Computed values

## rhombohedral KTmS₂ (R3̄m, No. 166)
DFT (PBEsol) results
PBEsol energy gap between non-f states at the valency found in the Hubbard-I limit: 2.2 eV